Computed values

With PBEsol, we obtain for hexagonal InGaO3 (+1.5% shear strain between [0001] and [11-20]) a lowest optical-branch frequency at the BZ center (negative for an imaginary mode) of 82.69 cm^-1, an average electronic part of the relative permittivity of 4.607 and a directionally averaged long-wavelength refractive index of 2.146. Calculations on Sc2AlGaN4 (C2/m) (-1.2% biaxial strain in the (001) plane) with PBEsol yield a lowest optical-branch frequency at the BZ center (negative for an imaginary mode) of 160.4 cm^-1, an average electronic part of the relative permittivity of 8.413 and a directionally averaged long-wavelength refractive index of 2.901. Calculations on the Nb-Mo-Cu compound Nb3Mo4Cu (I4/mmm) with HSE12 yield a lowest optical-branch frequency at the BZ center (negative for an imaginary mode) of 92.58 cm^-1. With PBEsol, we obtain for NaMgBN2 (I-4m2) a lowest optical-branch frequency at the BZ center (negative for an imaginary mode) of 166.7 cm^-1, an average electronic part of the relative permittivity of 3.100, a directionally averaged long-wavelength refractive index of 1.761 and an extraordinary minus ordinary refractive index of 0.229. With MACE-MPA-0 (machine-learned potential), we obtain for Ba1 O8 P2 S1 (C2/m) a lowest optical-branch frequency at the BZ center (negative for an imaginary mode) of -389.9 cm^-1. Calculations on MoFe8 (I4/mmm) with r2SCAN (remark: doubtful) yield a lowest optical-branch frequency at the BZ center (negative for an imaginary mode) of 135.6 cm^-1. Calculations on MgFeF6 (magnesium iron fluoride) (R-3) (+2.4% biaxial strain in the (0001) plane, other dimensions held) with r2SCAN yield a lowest optical-branch frequency at the BZ center (negative for an imaginary mode) of -660.5 cm^-1. With PBEsol, we obtain for N1 O3 Y3 (R-3m) a lowest optical-branch frequency at the BZ center (negative for an imaginary mode) of 90.31 cm^-1, an average electronic part of the relative permittivity of 5.052, a mean phonon thermal conductivity κ_ph at a temperature of 300 K of 14.80 W/m·K, a basal-plane (⊥ c) lattice thermal conductivity at room temperature of 13.70 W/m·K, a lattice thermal conductivity in the c direction at room temperature of 17.01 W/m·K and a direction-averaged lattice contribution to the thermal conductivity at room temperature with every element isotopically pure of 14.80 W/m·K. Calculations on 2H delafossite silver aluminate (+1.12% shear strain between [11-20] and [0001]) with r2SCAN yield a lowest optical-branch frequency at the BZ center (negative for an imaginary mode) of 48.07 cm^-1, a mean phonon thermal conductivity κ_ph at a temperature of 300 K of 43.11 W/m·K, a basal-plane (⊥ c) lattice thermal conductivity at room temperature of 45.69 W/m·K, a lattice thermal conductivity in the c direction at room temperature of 37.96 W/m·K and a direction-averaged lattice contribution to the thermal conductivity at room temperature with every element isotopically pure of 43.68 W/m·K. Calculations on AgAuI2 (silver gold iodide) (C2/m) with PBEsol yield a lowest optical-branch frequency at the BZ center (negative for an imaginary mode) of -33.96 cm^-1, an average electronic part of the relative permittivity of 6.607 and a directionally averaged long-wavelength refractive index of 2.570. With PBEsol, we obtain for the Zr-Nb-Al compound ZrNbAl4 (F-43m) (-0.5% biaxial strain in the (001) plane) a lowest optical-branch frequency at the BZ center (negative for an imaginary mode) of 143.1 cm^-1. With MACE-MPA-0 (machine-learned potential), we obtain for silver orthotellurate (Ag6TeO6) (R-3) a lowest optical-branch frequency at the BZ center (negative for an imaginary mode) of 37.60 cm^-1. Calculations on KCdSb (potassium cadmium antimonide) (P63/mmc) with PET-OMat-S (machine-learned potential) yield a lowest optical-branch frequency at the BZ center (negative for an imaginary mode) of 25.83 cm^-1. Calculations on GaP (P-6m2) with PBEsol yield a lowest optical-branch frequency at the BZ center (negative for an imaginary mode) of 81.91 cm^-1. Calculations on TiCo4Al3 (I4/mmm) with PBEsol yield a lowest optical-branch frequency at the BZ center (negative for an imaginary mode) of 204.3 cm^-1. With PET-OMAD-S (machine-learned potential), we obtain for the Nb-Mo compound NbMo (Cmm2) a lowest optical-branch frequency at the BZ center (negative for an imaginary mode) of 61.13 cm^-1.